When Pb3Sn3S4Se2 in P3m1 (+2% uniaxial strain along [0001], other dimensions held) is calculated with N12, the lowest optical phonon frequency at Γ (imaginary shown as negative) is 20.05 cm-1. When V$_{2}$Al in Cmcm, #63 (+3% biaxial (010) strain at constant perpendicular cell length) is calculated with GGA-PBEsol, the lowest optical phonon frequency at Γ (imaginary shown as negative) is 137.4 cm-1. We ran GFN1-xTB (tight binding) on Pb$_{4}$SSe$_{2}$Te in R3m, #160 (under 4 GPa pressure) and found that its lowest optical phonon frequency at Γ (imaginary shown as negative) is 35.79 cm-1. We ran r2SCAN meta-GGA on cubic lead scandium niobate in Fm$\bar{3}$m, #225 and found that its lowest optical phonon frequency at Γ (imaginary shown as negative) is -153.8 cm-1, its mean high-frequency relative permittivity is 6.400, its n$_{∞}$ (orientational average) is 2.530 and its n$_{e}$ − n$_{o}$ is 0.000.